Computed values

Within DFT-HSE06, O vacancy in amorphous GeO2 (remark: this method failed its lab check; a learned potential made the glass; often metastable) is found to have a standard deviation over sites of the transition level above valence band (0/-1) of 0.54 eV.

Within DFT-HSE06, H substituting for O in La0.1818Hf0.1818O0.6364 glass (remark: this method failed its lab check; a learned potential made the glass; the carrier often lies away from the defect) is found to have a standard deviation over sites of the transition level above valence band (+1/0) of 0.21 eV, a standard deviation over sites of the transition level above valence band (0/-1) of 0.32 eV and a standard deviation over sites of the transition level above valence band (+1/-1) of 0.18 eV.

Cl substituting for O in La0.2Al0.2O0.6 glass was studied in DFT-HSE06 (remark: this method failed its lab check; a learned potential made the glass; the carrier often lies away from the defect), where its standard deviation over sites of the transition level above valence band (+1/0) equals 0.24 eV, its standard deviation over sites of the transition level above valence band (0/-1) equals 0.44 eV and its standard deviation over sites of the transition level above valence band (+1/-1) equals 0.25 eV.

Within DFT-HSE06, Cl on O's site in amorphous Al3O3N (remark: this method failed its lab check in oxides; a learned potential made the glass; the carrier often lies away from the defect) is found to have a standard deviation over sites of the transition level above valence band (+1/0) of 0.39 eV, a standard deviation over sites of the transition level above valence band (0/-1) of 0.39 eV and a standard deviation over sites of the transition level above valence band (+1/-1) of 0.38 eV.

Within DFT-HSE06, Ge substituting for Hf in Hf0.1667Si0.1667O0.6667 glass (remark: this method failed its lab check; a learned potential made the glass) is found to have a standard deviation over sites of the transition level above valence band (0/-1) of 0.38 eV, a standard deviation over sites of the transition level above valence band (-1/-2) of 0.42 eV and a standard deviation over sites of the transition level above valence band (0/-2) of 0.38 eV.

Within DFT-HSE06, Ta substituting for Nb in Nb0.2857O0.7143 glass (remark: this method failed its lab check; a learned potential made the glass; the carrier often lies away from the defect) is found to have a standard deviation over sites of the transition level above valence band (0/-1) of 0.10 eV, a standard deviation over sites of the transition level above valence band (-1/-2) of 0.29 eV and a standard deviation over sites of the transition level above valence band (0/-2) of 0.17 eV.